Computed values

FeRh (100) on cubic GaN (100) by r2SCAN+rVV10 => minimum interfacial distance 1.90 Å, interface dipole -3.58 eV
I-42d SiO2(001) on Fm-3m SrS(100) by r2SCAN+rVV10 => minimum interfacial distance 2.10 Å
ZrB12 (110) on InAs (110) by r2SCAN+rVV10 => minimum interfacial distance 2.04 Å, interface dipole 0.76 eV
Cu (110) on Sr3SiO5 (101), lattice match 2 by r2SCAN+rVV10 => minimum interfacial distance 1.93 Å, interface dipole 1.78 eV
Hf3Si2 (111) on hexagonal GaN (10-10) by r2SCAN+rVV10 => minimum interfacial distance 2.12 Å, interface dipole -0.25 eV
YSe (100) on SiO2 (110) (I-42d) by r2SCAN+rVV10 => minimum interfacial distance 2.04 Å
ScNi2 (100) on Mg2SiO4 (010) by r2SCAN+rVV10 => minimum interfacial distance 1.96 Å, interface dipole 0.31 eV
NbAs (001) on RuSi (100) by r2SCAN+rVV10 => minimum interfacial distance 2.54 Å
NdTe (100) on BaHBr (001) by r2SCAN+rVV10 => minimum interfacial distance 3.10 Å, interface dipole 0.197 eV
TiN (100) on AgCoO2 (10-10) by r2SCAN+rVV10 => minimum interfacial distance 1.85 Å, interface dipole -1.83 eV
Mo3B2 (110) on HfS2 (0001) by r2SCAN+rVV10 => minimum interfacial distance 2.41 Å, interface dipole -0.27 eV
NbRh3 (111) on SrCu2O2 (100) by r2SCAN+rVV10 => minimum interfacial distance 1.97 Å, interface dipole 1.66 eV